formula	space group	case	functional	a-axis lattice constant [Å]	lattice constant c [Å]	⟨d<sub>NN</sub>⟩ (dopant site, 6-fold coordination) [Å]	change in average atomic volume [%]
MgPbSnS<sub>3</sub>	#156	Ge substitutional on Sn, 1 in 4	r2SCAN	3.980	10.03	2.883	-0.406